First-principles data

DFT-r2SCAN gives orthorhombic Ba2SnAs2 in Immm a DOS near E_F (about ±0.2 eV) of 0.287 states/eV per atom.